{"formula": "CaHgO2", "sg": "R-3m", "case": "temperature: 300, bands: hse06, carriers: electrons, doping: 19", "xc": "AMSET (r2SCAN's bands fitted to HSE06's, with spin-orbit coupling)", "electron mobility at 300 K (AMSET) [cm2/V·s]": 44, "electron mobility μe at 300 K along the second-highest-mobility axis (AMSET) [cm2/V·s]": 61, "relative contribution of polar optical phonons to electron scattering in the pure crystal at 300 K [%]": 87, "Fröhlich scattering rate for electrons in the pristine material at 300 K [per ps]": 52.4, "AMSET-calculated mobility at 300 K for an electron concentration of 10¹⁹ cm⁻³ [cm2/V·s]": 30, "electrical conductivity at an electron concentration of 10¹⁹ cm⁻³ and 300 K (AMSET) [S/cm]": 49}